Computed values

Q: What does DFT-r2SCAN give for Li6FeH8 (Fm-3m)?
A: The volume per atom is 8 Å^3/atom.

Q: What does r2SCAN + spin-orbit coupling give for holes in LiSr₂SiO₄F (No. 11)?
A: The (S²σ/τ)_max at T = 300 K is 12 ×10¹⁰ W/(m K² s), the (S²σ/τ)_max at T = 600 K is 28 ×10¹⁰ W/(m K² s) and the (S²σ/τ)_max at T = 900 K is 36 ×10¹⁰ W/(m K² s).

Q: What does DFT-HSE06 give for the (100) face of MgHfBi (No. 129) (10.8 Å thick)?
A: The density of states within about 0.2 eV of the Fermi energy is 0.340 states/eV per atom.

Task: estimate the r2SCAN+U result for TlCu₃Co₄O₁₂ (No. 204).
Answer: crystal density 7.63 g/cc and formation energy per atom including spin-orbit coupling -0.933 eV per atom

Task: estimate the DFT-r2SCAN result for MgSnO₃ (No. 140).
Answer: volume per atom 12 Å^3/atom

Q: What does r2SCAN+rVV10 give for Tl₄GeBr₆ (No. 128)?
A: The E above hull is 3 meV atom⁻¹, the E_coh is 2.89 eV per atom, the crystal density is 6.64 g/cc and the formation energy per atom including spin-orbit coupling is -0.796 eV per atom.

Q: What does r2SCAN+DMFT at 600 K with a fixed double counting, paramagnetic give for MnCo₂B₄ (No. 71) (double counting: fixed, kelvin: 600)?
A: The energy gap from paramagnetic DMFT is 0.0 eV, the maximum persistent local moment μ_loc (one Cartesian component, paramagnetic DMFT) is 1.24 μB and the largest equal-time local moment along one axis in DMFT is 2.19 μB.

Q: What does DFT-r2SCAN give for CaNi₆Sb₄ (No. 187)?
A: The abs. cross section per particle volume (small sphere in water, 400–700 nm) is 17 μm²/μm³ and the abs. cross section per particle volume (small sphere in water, 700–1350 nm) is 7.2 μm²/μm³.